Computed values

Formula & Space group & Theory & Result \\
\hline
Ag$_3$AuBa$_2$Zn$_4$ & P$\bar{4}$m2, No. 115 & r2SCAN meta-GGA & modulus of rigidity 14.2 GPa; E 39.2 GPa; Poisson's ratio σ 0.38; density ρ 7.60 g/cm3; bulk modulus 54.3 GPa; A$_U$ 3.1 \\
Cu$_2$Ga$_5$Ti$_5$ & C2/m, No. 12 & r2SCAN meta-GGA & modulus of rigidity 73.6 GPa; E 185 GPa; Poisson's ratio σ 0.25; density ρ 6.51 g/cm3; bulk modulus 124 GPa; A$_U$ 0.42 \\
Fe$_3$GaSi$_2$ & P$\bar{3}$m1, No. 164 & DFT (PBEsol) & modulus of rigidity 129 GPa; E 330 GPa \\
BaBi$_2$Mg & I4/mmm, No. 139 & r2SCAN+rVV10 & modulus of rigidity 25.9 GPa; E 62.4 GPa; Poisson's ratio σ 0.20; density ρ 7.09 g/cm3; bulk modulus 34.2 GPa; A$_U$ 0.26 \\